Simulation summary

* Ti6CuTe2 (P-62m, No. 189): PBEsol+DMFT Sommerfeld constant 15.075 mJ/(mol K²)
* NbAuB (P-62m, No. 189), on the lattice of NbNiB: PBEsol+DMFT Sommerfeld constant 3.369 mJ/(mol K²)
* La5MnPb3 (Pbcm, No. 57): r²SCAN E_hull 89 meV/atom, cohesive energy Ec 4.06 eV atom⁻¹, D(EF) 0.56 per eV per atom, γ_bare 11.88 mJ/(mol K²), crystallographic density Dx 7.82 g/cc, E_form (SOC) -0.596 eV atom⁻¹
* olivine-type Ca2GeS4: r²SCAN+rVV10 entropy of lattice vibrations at 50 K 18.9 J/(mol K), entropy of lattice vibrations at 100 K 61.6 J/(mol K), entropy of lattice vibrations at 200 K 142.8 J/(mol K), entropy of lattice vibrations at 298 K 202.3 J/(mol K), entropy of lattice vibrations at 600 K 317.8 J/(mol K), entropy of lattice vibrations at 1000 K 405.3 J/(mol K)
* CaCu3Ru4O12 (Im-3): r²SCAN CV at 50 K 40 J/(mol K), CV at 100 K 148 J/(mol K), CV at 200 K 304 J/(mol K), CV at 298 K 384 J/(mol K), CV at 600 K 464 J/(mol K), CV at 1000 K 486 J/(mol K)
* La4SbAsS2 (P2/m, No. 10): r²SCAN+rVV10 E_hull 34 meV/atom, cohesive energy Ec 5.67 eV atom⁻¹, D(EF) 0.40 per eV per atom, γ_bare 7.44 mJ/(mol K²), crystallographic density Dx 5.92 g/cc, E_form (SOC) -2.054 eV atom⁻¹
* CuGa4Al (I4/mcm, No. 140): r²SCAN E_hull 88 meV/atom, cohesive energy Ec 3.14 eV atom⁻¹, D(EF) 0.30 per eV per atom, γ_bare 4.26 mJ/(mol K²), crystallographic density Dx 6.23 g/cc
* Na2UHf2Se6 (C2/m, No. 12): r²SCAN+rVV10 E_hull 39 meV/atom, cohesive energy Ec 4.95 eV atom⁻¹, D(EF) 0.34 per eV per atom, γ_bare 8.8 mJ/(mol K²), crystallographic density Dx 6.72 g/cc, E_form (SOC) -1.499 eV atom⁻¹
* half-Heusler LiMgBi: r²SCAN+rVV10 entropy of lattice vibrations at 50 K 15.3 J/(mol K), entropy of lattice vibrations at 100 K 37.8 J/(mol K), entropy of lattice vibrations at 200 K 75.9 J/(mol K), entropy of lattice vibrations at 298 K 102.6 J/(mol K), entropy of lattice vibrations at 600 K 153.0 J/(mol K), entropy of lattice vibrations at 1000 K 190.8 J/(mol K)
* 6H perovskite NaBa3Os2O9: r²SCAN E_hull 14 meV/atom, cohesive energy Ec 5.43 eV atom⁻¹, D(EF) 0.31 per eV per atom, γ_bare 11.1 mJ/(mol K²), crystallographic density Dx 7.40 g/cc, E_form (SOC) -2.167 eV atom⁻¹
* YNi2AsN (Cmcm, No. 63): r²SCAN E_hull 50 meV/atom, cohesive energy Ec 5.10 eV atom⁻¹, D(EF) 0.59 per eV per atom, γ_bare 6.95 mJ/(mol K²), crystallographic density Dx 7.29 g/cc
* LaPdCu4 (F-43m, No. 216): r²SCAN E_hull 57 meV/atom, cohesive energy Ec 4.20 eV atom⁻¹, D(EF) 0.64 per eV per atom, γ_bare 9.00 mJ/(mol K²), crystallographic density Dx 8.99 g/cc
* tetragonal TiIr: PBEsol+DMFT Sommerfeld constant 5.708 mJ/(mol K²)
* Ta4Mo3Fe (Pmmm, No. 47): r²SCAN E_hull 29 meV/atom, cohesive energy Ec 6.82 eV atom⁻¹, D(EF) 0.53 per eV per atom, γ_bare 10.00 mJ/(mol K²), crystallographic density Dx 13.75 g/cc, E_form (SOC) -0.151 eV atom⁻¹
* Sc8Te (P-62m): r²SCAN entropy of lattice vibrations at 50 K 24.3 J/(mol K), entropy of lattice vibrations at 100 K 93.6 J/(mol K), entropy of lattice vibrations at 200 K 214.2 J/(mol K), entropy of lattice vibrations at 298 K 296.1 J/(mol K), entropy of lattice vibrations at 600 K 449.1 J/(mol K), entropy of lattice vibrations at 1000 K 562.5 J/(mol K)
* La2FeCo3 (Cm): r²SCAN E_hull 210 meV/atom, cohesive energy Ec 4.36 eV atom⁻¹, D(EF) 0.61 per eV per atom, γ_bare 8.64 mJ/(mol K²), crystallographic density Dx 8.25 g/cc
* Cu4Te5Se (Pmmn, No. 59): r²SCAN E_hull 84 meV/atom, cohesive energy Ec 2.96 eV atom⁻¹, D(EF) 0.58 per eV per atom, γ_bare 13.7 mJ/(mol K²), crystallographic density Dx 6.72 g/cc, E_form (SOC) -0.011 eV atom⁻¹
* Hf2AlSn (P21/m, No. 11): r²SCAN E_hull 109 meV/atom, cohesive energy Ec 5.26 eV atom⁻¹, D(EF) 0.44 per eV per atom, γ_bare 4.12 mJ/(mol K²), crystallographic density Dx 10.1 g/cc, E_form (SOC) -0.366 eV atom⁻¹
* Y2AgSn (Fm-3m, No. 225): PET-OMAD-S (machine-learned potential) lowest zone-center optical phonon frequency (negative if imaginary) 76.85 cm-1, mean linear expansion coefficient α at 300 K 15.56 ×10⁻⁶ K⁻¹, average Grüneisen parameter at 300 K 1.882, heat capacity at constant pressure (300 K) 99.92 J/(mol K), entropy at 298.15 K 181.28 J/(mol K)
* cubic distrontium silicide (Sr2Si) (Fm-3m, No. 225): PET-OMAD-S (machine-learned potential) lowest zone-center optical phonon frequency (negative if imaginary) 122.3 cm-1, mean linear expansion coefficient α at 300 K 18.43 ×10⁻⁶ K⁻¹, average Grüneisen parameter at 300 K 1.365, heat capacity at constant pressure (300 K) 74.04 J/(mol K), entropy at 298.15 K 125.40 J/(mol K)
* Hf2TiIr9 (P-3m1): r²SCAN mean linear expansion coefficient α at 300 K 6.694 ×10⁻⁶ K⁻¹, average Grüneisen parameter at 300 K 2.304, heat capacity at constant pressure (300 K) 296.3 J/(mol K), entropy at 298.15 K 424.6 J/(mol K)
* Sr2Hf7O16 (R-3, No. 148): r²SCAN, harmonic vibrational entropy S_vib at 298 K (r2SCAN) 508 J/(mol K), max. phonon frequency at q = 0 (r2SCAN, without NAC) 788 cm-1, most negative vibrational frequency with the r2SCAN meta-GGA (0 if all frequencies are real) 0 cm-1, lowest zone-center optical phonon frequency from r2SCAN (imaginary modes shown as negative) 97 cm-1, phonon DOS centroid (r2SCAN) 345 cm-1, zero-point energy (r2SCAN) 64.2 meV/atom
* B2 cesium iodide (CsI), at 1 GPa: r²SCAN mean linear expansion coefficient α at 300 K 32.63 ×10⁻⁶ K⁻¹, average Grüneisen parameter at 300 K 1.876, heat capacity at constant pressure (300 K) 52.28 J/(mol K), entropy at 298.15 K 116.74 J/(mol K); vs observed: CsI (B2, Pm-3m) at ambient pressure: heat capacity = 52.6 J/(mol K) (298.15 K); CsI (CsCl type, Pm-3m) at ambient pressure: Grüneisen parameter = 2.01 (270 K, thermal expansion); CsI (Pm-3m) at ambient pressure: standard entropy = 127 J/(mol K) (298 K); CsI (cubic, Pm-3m) at ambient pressure: linear thermal expansion coefficient = 50 10⁻⁶/K (single crystal)
* NdIrSi (P213, No. 198): r²SCAN (remark: 4f levels left out) E_hull 0.0 meV/atom, D(EF) 0.26 per eV per atom, γ_bare 1.86 mJ/(mol K²), crystallographic density Dx 9.54 g/cc, E_form (SOC) -1.060 eV atom⁻¹